Co3PdC (space group Pm-3m) was studied in PBEsol+DMFT, where its electronic heat capacity coefficient γ equals 77.40 mJ/(mol K²).
full-Heusler TiMn2Ge(110) surface (4.1 Å slab) was studied in PBEsol+DMFT, where its electronic heat capacity coefficient γ equals 62.16 mJ/(mol K²).
Within PBEsol+DMFT, MnReB8 (space group P2/m) is found to have an electronic heat capacity coefficient γ of 12.22 mJ/(mol K²).
V2Ni2GeSi (space group P4mm) was studied in PBEsol+DMFT, where its electronic heat capacity coefficient γ equals 19.944 mJ/(mol K²).